Calculated properties

Within r2SCAN+rVV10, amorphous As38Ge26Se36 (remark: a learned potential made the glass) is found to have a mean Born charge (As) of 0.07 e, a mean Born charge (Ge) of 2.06 e and a mean Born charge (Se) of -1.59 e.
amorphous Zr0.35Te0.65O2 was studied in r2SCAN+rVV10 (remark: a learned potential made the glass), where its mean Born charge (O) equals -2.27 e, its mean Born charge (Te) equals 4.14 e and its mean Born charge (Zr) equals 5.35 e.
Within r2SCAN+rVV10, amorphous Ge0.35As0.33Se0.32 (remark: a learned potential made the glass) is found to have a mean Born charge (As) of -0.22 e, a mean Born charge (Ge) of 1.96 e and a mean Born charge (Se) of -1.96 e.
Within r2SCAN+rVV10, amorphous La0.55Si0.45O1.72 (remark: a learned potential made the glass) is found to have a mean Born charge (La) of 4.04 e, a mean Born charge (O) of -2.11 e and a mean Born charge (Si) of 3.15 e.
amorphous hafnium silicon aluminum oxynitride (Si/(Hf+Si+Al) = 0.34, Al/(Hf+Si+Al) = 0.11, N/(N+O) = 0.5) was studied in r2SCAN+rVV10 (remark: a learned potential made the glass), where its mean Born charge (Al) equals 3.00 e, its mean Born charge (Hf) equals 4.66 e, its mean Born charge (N) equals -2.81 e, its mean Born charge (O) equals -2.38 e and its mean Born charge (Si) equals 3.35 e.
Within r2SCAN+rVV10, amorphous Hf53La19Y19Si9 oxide (remark: a learned potential made the glass) is found to have a mean Born charge (Hf) of 4.82 e, a mean Born charge (La) of 4.18 e, a mean Born charge (O) of -2.43 e, a mean Born charge (Si) of 3.35 e and a mean Born charge (Y) of 3.86 e.
Within r2SCAN+rVV10, amorphous Se0.49Ge0.45As0.06 (remark: a learned potential made the glass) is found to have a mean Born charge (As) of -0.28 e, a mean Born charge (Ge) of 2.02 e and a mean Born charge (Se) of -1.80 e.
amorphous aluminum magnesium oxynitride (Mg/(Al+Mg) = 0.25, N/(N+O) = 0.1) was studied in r2SCAN+rVV10 (remark: a learned potential made the glass), where its mean Born charge (Al) equals 2.67 e, its mean Born charge (Mg) equals 2.02 e, its mean Born charge (N) equals -2.14 e and its mean Born charge (O) equals -1.88 e.
Within r2SCAN+rVV10, amorphous lanthanum hafnium silicon oxynitride (Hf/(La+Hf+Si) = 0.38, Si/(La+Hf+Si) = 0.16, N/(N+O) = 0.06) (remark: a learned potential made the glass) is found to have a mean Born charge (Hf) of 4.67 e, a mean Born charge (La) of 4.13 e, a mean Born charge (N) of -2.86 e, a mean Born charge (O) of -2.42 e and a mean Born charge (Si) of 3.22 e.
amorphous Ge0.42Se0.29Te0.29 was studied in r2SCAN+rVV10 (remark: a learned potential made the glass), where its mean Born charge (Ge) equals 2.25 e, its mean Born charge (Se) equals -1.97 e and its mean Born charge (Te) equals -1.28 e.
Within r2SCAN+rVV10, amorphous Al0.63Y0.37O1.5 (remark: a learned potential made the glass) is found to have a mean Born charge (Al) of 2.73 e, a mean Born charge (O) of -2.05 e and a mean Born charge (Y) of 3.64 e.